Computed values

Crystal & Space group & Case & Theory & Remark & Result \\
\hline
rock-salt cesium bromide & Fm3̄m & - & r²SCAN+rVV10 & - & Bader partial charge averaged over Cs sites 0.83 e; Bader partial charge averaged over Br sites -0.83 e \\
ZrSe₂S & P2₁/m & - & r²SCAN+rVV10 & - & m*_h,b 0.53 mₑ; hole eff. mass (5° from bc-plane normal) 5.1 mₑ; m* of holes at 5° from the c-axis 10 mₑ \\
SrMg2Ga2N4 & Cm & - & DFT (r2SCAN) & - & slope of ω(P) for the highest-energy phonon 7.4 cm-1/GPa; Grüneisen constant of the highest-frequency vibration 1.32; minimum mode Grüneisen parameter for frequencies at or above 50 cm-1 0.2; bulk modulus B 129 GPa \\
Zr₂Zn₂Sn & I4₁/amd & - & DFT (r2SCAN) & - & crystallographic density D_x 7.42 g/cm^3; energy relative to competing phases 124 meV atom⁻¹; cohesion energy 3.88 eV atom⁻¹; DOS at the Fermi level 0.33 per eV per atom \\
GaAl₂Te₃ & C2/m & T = 300 K & r²SCAN+rVV10 & - & median heat-carrier speed in the least thermally conductive direction 0.67 km/s; κ-weighted median phonon lifetime for transport along the least conductive direction 41 ps \\
Ti5Co & Cmcm & - & DFT (r2SCAN) & - & formation energy from the elements -0.04 eV atom⁻¹ \\
Ni5Rh2Zn & Fmmm & - & DFT (r2SCAN) & - & NN Ni–Rh separation 2.49 angstrom; distance between nearest nickel atoms 2.50 angstrom; NN Ni–Zn separation 2.54 angstrom \\
BaCaMgBi₂ & Cmc2₁ & - & HSE06 + SOC & - & thermopower S (undoped, T = 300 K) 54 uV/K \\
CaGa₂As₂ & R3̄m & tellurium on the arsenic site, at the defect's most favorable μ limit & r²SCAN with HSE06 band edges & - & E_f(q = +1, E_F = E_VBM) 1.68 eV; E_f(q = 0, E_F = E_VBM) 2.07 eV; E_f(q = -1, E_F = E_VBM) 2.58 eV \\
ordered Cd₀.₈Zn₀.₂S & R3m & +1.6% (0001) biaxial strain & Stillinger-Weber (force field) & - & atomic volume 24.2 A^3/atom \\
SrCa₂Te₃ & Immm & calcium antisite on the strontium site, at the defect's most favorable μ limit & r²SCAN+rVV10 with HSE06 band edges & - & E_f(q = +2, E_F = E_VBM) 0.86 eV; E_f(q = +1, E_F = E_VBM) 0.30 eV; E_f(q = 0, E_F = E_VBM) -0.06 eV \\
La₂InSbO₇ & Imma & T = 600 K & DFT (r2SCAN) & - & κ_L,a 2.2 W/mK; κ_lat (b axis) 2.9 W/mK; κ_L,c 2.3 W/mK \\
In₄Sb₃Se & I4̄2m & - & r²SCAN+rVV10 & metallic, and in good metals electrons carry most of the heat & electronic part of the thermal conductivity (WF law, r2SCAN, 300 K) 11 W/mK; bulk-to-shear modulus ratio 4.17; v_l 3.18 km/s; transverse speed of sound 1.36 km/s; Debye sound velocity v_D 1.53 km/s; Debye temperature θ_D 140 K; κ_min 0.31 W/mK \\
Ti₆ZnSi & P6̄m2 & - & DFT (PBEsol) & - & lowest ω_opt(Γ) (< 0 if imaginary) 136.5 1/cm \\
Rb₂CaCdSb₂ & Ibam & Mössbauer hyperfine parameters of 121Sb & r²SCAN+rVV10 & - & Sb Mössbauer shift δ (w.r.t. InSb) 0.91 mm/s; quadrupole coupling eQV_zz at the Sb site 7.97 mm/s; principal component of the electric field gradient at the antimony site -18.2 ×10²¹ V/m²; EFG asymmetry parameter η at the Sb site 0.57 \\
YbSbO₃ & R3̄ & - & DFT (r2SCAN) & - & electron effective mass m_e* along the c direction 26 mₑ \\
SrAu₂SnS₄ & I222 & conduction electrons & r²SCAN + SOC & - & maximum power factor divided by relaxation time at 300 K 2.7 ×10¹⁰ W/(m K² s); maximum power factor divided by relaxation time at 600 K 6.6 ×10¹⁰ W/(m K² s); maximum power factor divided by relaxation time at 900 K 11 ×10¹⁰ W/(m K² s) \\
FePuF₆ & P1̄ & - & r²SCAN+U & - & theoretical band gap with SOC 0.06 eV \\
Mg2RuRhAs2 & Ibam & - & DFT (r2SCAN) & - & formation energy from the elements -0.54 eV atom⁻¹ \\
ordered Sn₀.₄₅Ge₀.₁₅Si₀.₄ & C2 & +2% axial strain along [001] at fixed cross-section & hybrid DFT (HSE06) & - & theoretical VBM–CBM gap 0.36 eV \\
TiSi₂O₆ & C2/c & phosphorus on the silicon site & r²SCAN with HSE06 band edges & - & N_unpaired (q = +1) 0.00; N_unpaired (q = 0) 1 \\
Sm₂CoScO₆ & P2₁/c & hydrogen in an interstitial position & r²SCAN with HSE06 band edges & 4f levels left out & donor level (+1/0) above E_v 3.01 eV; donor ionization energy (+1/0) 1.29 eV \\
Fr3Hg2F9 & P-3m1 & - & DFT (r2SCAN) & - & average atomic basin volume of francium from Bader analysis 38.1 Å³; average atomic basin volume of mercury from Bader analysis 15.5 Å³; average atomic basin volume of fluorine from Bader analysis 16.1 Å³ \\
La₂RhSn₆ & Amm2 & - & DFT (r2SCAN) & - & Bader partial charge averaged over La sites 1.46 e; Bader partial charge averaged over Rh sites -1.13 e; Bader partial charge averaged over Sn sites -0.30 e \\